Calculated properties

| compound | space group | system | functional | remark | empty surface state depth below E_C [eV] | isotropic part of the surface stress tensor (positive for tension) [N/m] |
|---|---|---|---|---|---|---|
| NaDyNiWO6 | P21 | (001) surface, ending in half a plane of Na2O2 over 2 O | r2SCAN+U | 4f levels left out | 0.23 | 1.5 |